Calculated properties

LaPb3 (space group No. 221); PBEsol; DOS near E_F (about ±0.4 eV): 0.608 states/eV per atom; isotropic shear modulus μ (Hill approximation): 23.88 GPa; VRH Young's modulus: 62.62 GPa; C11: 76.05 GPa; C12: 44.91 GPa; C44: 31.81 GPa
ScAl2In (space group No. 123); PBEsol; DOS near E_F (about ±0.4 eV): 0.359 states/eV per atom; isotropic shear modulus μ (Hill approximation): 57.56 GPa; VRH Young's modulus: 140.4 GPa; highest Gamma-point phonon wavenumber of the calculated cell: 302.8 cm⁻¹; mixing enthalpy with respect to Pm-3m ScAl3 and Pm-3m ScIn3: 44.94 meV/atom; Hill-averaged Poisson ratio: 0.220
bcc Ta; LDA; DOS near E_F (about ±0.4 eV): 1.233 states/eV per atom
TaNbCN (space group No. 6); RPBE; DOS near E_F (about ±0.4 eV): 0.400 states/eV per atom